Task: estimate the MACE-MPA-0 (machine-learned potential) result for monoclinic Ga2LuY3B2 (space group Cm, monoclinic).
Answer: θD from the mean sound velocity 314.8 K